Computed values

Within r²SCAN+D3(BJ), SnI₂O₆F₂ in P2₁, no. 4 is found to have a unit cell volume (22 atoms) of 322.4 Å³.
Within r2SCAN meta-GGA, La₂PdP₂ in P6₃/mmc, no. 194 is found to have a volume of the conventional unit cell of 238.5 Å³ and a number of formula units Z of 2.
Within r2SCAN meta-GGA, TaZr₂SiGe in Pmc2₁, no. 26 is found to have a unit-cell volume of 360.0 Å³ and a number of formula units Z of 4.
B₄NPAs₂ in P4̄m2, no. 115 was studied in GFN1-xTB (tight binding), where its conventional cell volume (Z = 1) equals 88.31 Å³ and its volume per atom equals 11.04 Å³.
Within r2SCAN meta-GGA, Y6B in Cmcm is found to have a cell volume V (Z = 4) of 804.2 Å³.
Ta₂W₃Si₁₀ in I4/mmm, no. 139 was studied in optB88-vdW, where its volume of the conventional unit cell (Z = 2) equals 426.9 Å³.
Within HSE06 hybrid DFT, CuAlSeTe in I2₁2₁2₁, no. 24 is found to have a cell volume of 394.8 Å³, a number of atoms in the cell of 16 and a volume per atom of 24.68 Å³.
Within PET-MAD-S 1.6 (machine-learned potential), SnHgSe2 in I-42d is found to have a conventional cell volume of 542.4 Å³ and a number of atoms in the cell of 16.
tetragonal cesium superoxide in I4/mmm, no. 139 was studied in LAK, where its volume of the conventional unit cell equals 140.1 Å³ and its number of formula units Z equals 2.
SrLaFeRuO₆ in Pc, no. 7 was studied in r²SCAN+U, where its unit cell volume equals 244.4 Å³ and its number of atoms in the cell equals 20.
Within r2SCAN meta-GGA, CaOsCoC2 in I-4m2 is found to have a volume of the unit cell (10 atoms) of 130.5 Å³.
Within revPBE+D3, NaAsSe₂ in Pbca, no. 61 (remark: it relaxed far from the starting structure) is found to have a volume of the unit cell of 1512 Å³ and a number of formula units Z of 16.
Within r2SCAN meta-GGA, Ca₂AuSi₂ in C2/m, no. 12 is found to have a unit cell volume of 446.0 Å³ and a number of formula units Z of 4.
Zn₇Al₃ in C2/m, no. 12 was studied in PET-OMat-S (machine-learned potential), where its volume of the unit cell (20 atoms) equals 312.3 Å³.
Within DFT-LDA, TiTe in Pnma is found to have a cell volume V (8 atoms) of 163.1 Å³.
Within DFT (PBEsol), Cd3S2Te in P63mc is found to have a conventional cell volume of 331.5 Å³ and a number of formula units Z of 2.
Within r2SCAN meta-GGA, Cd3STe2 in C2 is found to have a volume of the unit cell (12 atoms) of 339.7 Å³.
Within DFT (PBEsol), LaYAl₂O₆ in I4̄2m, no. 121 is found to have a unit cell volume of 208.4 Å³ and a number of atoms in the cell of 20.
Within PET-OMAD-S (machine-learned potential), B20 NiSi in P213 is found to have a unit cell volume (Z = 4) of 89.32 Å³ and a volume per atom of 11.16 Å³.
Within PET-OMat-S (machine-learned potential), LiMnZrS₄ in Imma, no. 74 (remark: doubtful: it relaxed to a cell whose proportions differ from the given one's by over 8%) is found to have a cell volume of 573.0 Å³ and a number of atoms in the cell of 28.
LaGd₅Al₆O₁₈ in P321, no. 150 was studied in r2SCAN meta-GGA, where its conventional cell volume (30 atoms) equals 312.0 Å³.
CaTa₂Ni₄ in I4/mmm, no. 139 was studied in r2SCAN meta-GGA, where its conventional cell volume equals 211.3 Å³, its number of formula units Z equals 2 and its volume per atom equals 15.09 Å³.
Within SCAN+rVV10, ZrSiCSn in P3m1, no. 156 is found to have a unit cell volume of 75.86 Å³ and a number of atoms in the cell of 4.
Within r2SCAN meta-GGA, Zr6P2N in C2/m is found to have a unit-cell volume (Z = 2) of 321.8 Å³.